DFT results

- Sc2Ni3Pt (space group R-3m): PBEsol c33 294.4 GPa, c44 76.32 GPa, Poisson's ratio (Voigt–Reuss–Hill average) 0.303, isotropic aggregate V_P 5.518 km s⁻¹, polycrystalline transverse sound velocity 2.931 km s⁻¹, Θ_D (elastic) 403.4 K